DFT results

Zr₄CuAl₂ (I4mm) was studied in DFT-r2SCAN, where its free-carrier plasma frequency equals 3.29 eV, its √⟨v_F²⟩ equals 3.47 ×10⁵ m/s, its λ × ρ0 equals 17.2 ×10⁻¹⁶ Ω m², its minimum plasma frequency equals 2.64 eV, its maximum plasma frequency equals 3.57 eV and its resistivity–mean free path product along the best axis equals 13.5 ×10⁻¹⁶ Ω m².

Within r2SCAN+U, RaCeMn₂O₅ (P4/mmm) is found to have a free-carrier plasma frequency of 2.07 eV, a √⟨v_F²⟩ of 2.42 ×10⁵ m/s, a λ × ρ0 of 41.8 ×10⁻¹⁶ Ω m², a minimum plasma frequency of 0.04 eV, a maximum plasma frequency of 2.54 eV and a resistivity–mean free path product along the best axis of 27.9 ×10⁻¹⁶ Ω m².

MnFeCoSi (F-43m) was studied in DFT-r2SCAN, where its free-carrier plasma frequency equals 5.72 eV, its √⟨v_F²⟩ equals 4.68 ×10⁵ m/s, its λ × ρ0 equals 7.80 ×10⁻¹⁶ Ω m² and its current spin polarisation P equals 56 %.

Within DFT-r2SCAN, Mg₂Pd₂Ga₃ (C2/m) is found to have a free-carrier plasma frequency of 5.37 eV, a √⟨v_F²⟩ of 8.50 ×10⁵ m/s, a λ × ρ0 of 15.7 ×10⁻¹⁶ Ω m², a minimum plasma frequency of 4.01 eV, a maximum plasma frequency of 6.75 eV and a resistivity–mean free path product along the best axis of 11.0 ×10⁻¹⁶ Ω m².

Within DFT-r2SCAN, LaAg₇Al₅ (Imm2) is found to have a free-carrier plasma frequency of 3.79 eV, a √⟨v_F²⟩ of 5.47 ×10⁵ m/s, a λ × ρ0 of 20.7 ×10⁻¹⁶ Ω m², a minimum plasma frequency of 3.62 eV, a maximum plasma frequency of 4.05 eV and a resistivity–mean free path product along the best axis of 19.2 ×10⁻¹⁶ Ω m².

Within DFT-r2SCAN, YPd₉Al₂ (P4/mmm) is found to have a free-carrier plasma frequency of 3.80 eV, a √⟨v_F²⟩ of 3.60 ×10⁵ m/s, a λ × ρ0 of 14.8 ×10⁻¹⁶ Ω m², a minimum plasma frequency of 3.14 eV, a maximum plasma frequency of 4.09 eV and a resistivity–mean free path product along the best axis of 13.5 ×10⁻¹⁶ Ω m².

Sr₂Pt₃Al₉ (Cmcm) was studied in DFT-r2SCAN, where its free-carrier plasma frequency equals 3.02 eV, its √⟨v_F²⟩ equals 6.18 ×10⁵ m/s, its λ × ρ0 equals 35.2 ×10⁻¹⁶ Ω m², its minimum plasma frequency equals 2.03 eV, its maximum plasma frequency equals 3.48 eV and its resistivity–mean free path product along the best axis equals 27.0 ×10⁻¹⁶ Ω m².

Ca₅Al (Cmmm) was studied in DFT-r2SCAN, where its free-carrier plasma frequency equals 2.66 eV, its √⟨v_F²⟩ equals 3.46 ×10⁵ m/s, its λ × ρ0 equals 28.6 ×10⁻¹⁶ Ω m², its minimum plasma frequency equals 2.34 eV, its maximum plasma frequency equals 3.09 eV and its resistivity–mean free path product along the best axis equals 22.3 ×10⁻¹⁶ Ω m².

Sr₂Pd₄Ga₃Sb (P4̄m2) was studied in DFT-r2SCAN, where its free-carrier plasma frequency equals 4.28 eV, its √⟨v_F²⟩ equals 6.20 ×10⁵ m/s, its λ × ρ0 equals 17.6 ×10⁻¹⁶ Ω m², its minimum plasma frequency equals 2.68 eV, its maximum plasma frequency equals 4.89 eV and its resistivity–mean free path product along the best axis equals 13.5 ×10⁻¹⁶ Ω m².

Within DFT-r2SCAN, MgCo₆As₄ (P6̄m2) is found to have a free-carrier plasma frequency of 1.45 eV, a √⟨v_F²⟩ of 2.00 ×10⁵ m/s, a λ × ρ0 of 50.0 ×10⁻¹⁶ Ω m², a minimum plasma frequency of 0.79 eV, a maximum plasma frequency of 2.25 eV and a resistivity–mean free path product along the best axis of 22.0 ×10⁻¹⁶ Ω m².

Within DFT-r2SCAN, VRh₆Zn₅ (Cmmm) is found to have a free-carrier plasma frequency of 3.87 eV, a √⟨v_F²⟩ of 4.14 ×10⁵ m/s, a λ × ρ0 of 15.4 ×10⁻¹⁶ Ω m², a minimum plasma frequency of 3.44 eV, a maximum plasma frequency of 4.60 eV and a resistivity–mean free path product along the best axis of 11.2 ×10⁻¹⁶ Ω m².

Within DFT-r2SCAN, Ba2LaAg (P4mm) is found to have a free-carrier plasma frequency of 2.06 eV, a √⟨v_F²⟩ of 3.03 ×10⁵ m/s, a λ × ρ0 of 37.0 ×10⁻¹⁶ Ω m², a minimum plasma frequency of 0.35 eV, a maximum plasma frequency of 2.51 eV and a resistivity–mean free path product along the best axis of 25.0 ×10⁻¹⁶ Ω m².

Within DFT-r2SCAN, La₂Pd₃Zn₅ (Ibam) is found to have a free-carrier plasma frequency of 3.53 eV, a √⟨v_F²⟩ of 4.37 ×10⁵ m/s, a λ × ρ0 of 19.0 ×10⁻¹⁶ Ω m², a minimum plasma frequency of 3.27 eV, a maximum plasma frequency of 3.77 eV and a resistivity–mean free path product along the best axis of 16.5 ×10⁻¹⁶ Ω m².

Within DFT-r2SCAN, calcium digermanide (P3̄m1) is found to have a free-carrier plasma frequency of 1.53 eV, a √⟨v_F²⟩ of 4.03 ×10⁵ m/s, a λ × ρ0 of 97.0 ×10⁻¹⁶ Ω m², a minimum plasma frequency of 1.50 eV, a maximum plasma frequency of 1.57 eV and a resistivity–mean free path product along the best axis of 94.8 ×10⁻¹⁶ Ω m².

Ca₂PtIn₆ (P3̄m1) was studied in DFT-r2SCAN, where its free-carrier plasma frequency equals 4.73 eV, its √⟨v_F²⟩ equals 7.09 ×10⁵ m/s, its λ × ρ0 equals 16.3 ×10⁻¹⁶ Ω m², its minimum plasma frequency equals 4.54 eV, its maximum plasma frequency equals 4.82 eV and its resistivity–mean free path product along the best axis equals 15.9 ×10⁻¹⁶ Ω m².

ScTi₃S₆ (P1̄) was studied in DFT-r2SCAN, where its free-carrier plasma frequency equals 0.87 eV, its √⟨v_F²⟩ equals 1.76 ×10⁵ m/s, its λ × ρ0 equals 126 ×10⁻¹⁶ Ω m², its minimum plasma frequency equals 0.52 eV, its maximum plasma frequency equals 1.28 eV and its resistivity–mean free path product along the best axis equals 67.9 ×10⁻¹⁶ Ω m².

Mn₂Fe₅AlB₂ (P4/mbm) was studied in DFT-r2SCAN, where its free-carrier plasma frequency equals 1.66 eV, its √⟨v_F²⟩ equals 2.50 ×10⁵ m/s, its λ × ρ0 equals 47.0 ×10⁻¹⁶ Ω m², its minimum plasma frequency equals 1.26 eV, its maximum plasma frequency equals 1.82 eV and its resistivity–mean free path product along the best axis equals 41.5 ×10⁻¹⁶ Ω m².

Within DFT-r2SCAN, La₂Fe (C2/m) is found to have a free-carrier plasma frequency of 2.54 eV, a √⟨v_F²⟩ of 2.77 ×10⁵ m/s, a λ × ρ0 of 23.0 ×10⁻¹⁶ Ω m², a minimum plasma frequency of 1.97 eV, a maximum plasma frequency of 3.00 eV and a resistivity–mean free path product along the best axis of 16.9 ×10⁻¹⁶ Ω m².

Within DFT-r2SCAN, La₂₁Mn₈Sn₇C₁₂ (Fm3̄m) is found to have a free-carrier plasma frequency of 1.19 eV, a √⟨v_F²⟩ of 1.33 ×10⁵ m/s and a λ × ρ0 of 50.5 ×10⁻¹⁶ Ω m².

Within DFT-r2SCAN, HfZr2NiAg2Al3 (Amm2) is found to have a free-carrier plasma frequency of 2.21 eV, a √⟨v_F²⟩ of 2.73 ×10⁵ m/s, a λ × ρ0 of 31.0 ×10⁻¹⁶ Ω m², a minimum plasma frequency of 1.49 eV, a maximum plasma frequency of 3.16 eV and a resistivity–mean free path product along the best axis of 17.1 ×10⁻¹⁶ Ω m².

Within DFT-r2SCAN, Mn₅Fe₃ (Cmmm) is found to have a free-carrier plasma frequency of 2.95 eV, a √⟨v_F²⟩ of 2.82 ×10⁵ m/s, a λ × ρ0 of 18.9 ×10⁻¹⁶ Ω m², a minimum plasma frequency of 2.55 eV, a maximum plasma frequency of 3.53 eV and a resistivity–mean free path product along the best axis of 12.5 ×10⁻¹⁶ Ω m².

Within DFT-r2SCAN, Zr₂Ru₆C (Fm3̄m) is found to have a free-carrier plasma frequency of 5.26 eV, a √⟨v_F²⟩ of 4.64 ×10⁵ m/s and a λ × ρ0 of 8.82 ×10⁻¹⁶ Ω m².

Y₄PdSe₂S (P2/m) was studied in DFT-r2SCAN, where its free-carrier plasma frequency equals 2.88 eV, its √⟨v_F²⟩ equals 3.96 ×10⁵ m/s, its λ × ρ0 equals 24.9 ×10⁻¹⁶ Ω m², its minimum plasma frequency equals 2.59 eV, its maximum plasma frequency equals 3.32 eV and its resistivity–mean free path product along the best axis equals 19.8 ×10⁻¹⁶ Ω m².

Ca₂IrInC (P4/mmm) was studied in DFT-r2SCAN, where its free-carrier plasma frequency equals 4.22 eV, its √⟨v_F²⟩ equals 7.70 ×10⁵ m/s, its λ × ρ0 equals 21.6 ×10⁻¹⁶ Ω m², its minimum plasma frequency equals 3.87 eV, its maximum plasma frequency equals 4.38 eV and its resistivity–mean free path product along the best axis equals 20.4 ×10⁻¹⁶ Ω m².

Within DFT-r2SCAN, Mg₅Pt₆In (Immm) is found to have a free-carrier plasma frequency of 6.54 eV, a √⟨v_F²⟩ of 11.6 ×10⁵ m/s, a λ × ρ0 of 13.6 ×10⁻¹⁶ Ω m², a minimum plasma frequency of 5.52 eV, a maximum plasma frequency of 8.08 eV and a resistivity–mean free path product along the best axis of 8.95 ×10⁻¹⁶ Ω m².

Within DFT-r2SCAN, Ca3Pd4In7 (C2/m) is found to have a free-carrier plasma frequency of 3.95 eV, a √⟨v_F²⟩ of 6.02 ×10⁵ m/s, a λ × ρ0 of 20.4 ×10⁻¹⁶ Ω m², a minimum plasma frequency of 3.26 eV, a maximum plasma frequency of 4.93 eV and a resistivity–mean free path product along the best axis of 13.4 ×10⁻¹⁶ Ω m².

Within DFT-r2SCAN, LiCuZn₆ (Pmm2) is found to have a free-carrier plasma frequency of 7.81 eV, a √⟨v_F²⟩ of 12.1 ×10⁵ m/s, a λ × ρ0 of 10.1 ×10⁻¹⁶ Ω m², a minimum plasma frequency of 7.59 eV, a maximum plasma frequency of 8.22 eV and a resistivity–mean free path product along the best axis of 9.31 ×10⁻¹⁶ Ω m².

Within DFT-r2SCAN, Ti₅Sn₃B (P6₃/mcm) is found to have a free-carrier plasma frequency of 2.60 eV, a √⟨v_F²⟩ of 2.46 ×10⁵ m/s, a λ × ρ0 of 19.5 ×10⁻¹⁶ Ω m², a minimum plasma frequency of 1.73 eV, a maximum plasma frequency of 3.78 eV and a resistivity–mean free path product along the best axis of 9.60 ×10⁻¹⁶ Ω m².

Within DFT-r2SCAN, ZrCuAu (I4mm) is found to have a free-carrier plasma frequency of 2.85 eV, a √⟨v_F²⟩ of 4.10 ×10⁵ m/s, a λ × ρ0 of 26.8 ×10⁻¹⁶ Ω m², a minimum plasma frequency of 2.33 eV, a maximum plasma frequency of 3.07 eV and a resistivity–mean free path product along the best axis of 22.1 ×10⁻¹⁶ Ω m².

Zr₆PtBi₂ (P6̄2m) was studied in DFT-r2SCAN, where its free-carrier plasma frequency equals 3.17 eV, its √⟨v_F²⟩ equals 3.69 ×10⁵ m/s, its λ × ρ0 equals 18.6 ×10⁻¹⁶ Ω m², its minimum plasma frequency equals 1.72 eV, its maximum plasma frequency equals 4.91 eV and its resistivity–mean free path product along the best axis equals 7.85 ×10⁻¹⁶ Ω m².

Within DFT-r2SCAN, ordered Ba₀.₅Sr₀.₅Ag₂ (Immm) is found to have a free-carrier plasma frequency of 4.20 eV, a √⟨v_F²⟩ of 7.45 ×10⁵ m/s, a λ × ρ0 of 21.4 ×10⁻¹⁶ Ω m², a minimum plasma frequency of 3.48 eV, a maximum plasma frequency of 4.62 eV and a resistivity–mean free path product along the best axis of 18.3 ×10⁻¹⁶ Ω m².

Within r2SCAN+rVV10, Sr4La2Bi3O2 (I4/mmm) is found to have a free-carrier plasma frequency of 2.04 eV, a √⟨v_F²⟩ of 3.56 ×10⁵ m/s, a λ × ρ0 of 46.2 ×10⁻¹⁶ Ω m², a minimum plasma frequency of 0.20 eV, a maximum plasma frequency of 2.49 eV and a resistivity–mean free path product along the best axis of 30.9 ×10⁻¹⁶ Ω m².